First-principles data

When LaNi2PbSi (space group I4mm) is calculated with DFT (PBEsol), the volume of the conventional unit cell is 186.5 Å³ and the number of atoms in the cell is 10.

We ran r2SCAN meta-GGA on Be2RuV (space group I4/mmm) and found that its volume of the conventional unit cell (Z = 2) is 87.20 Å³.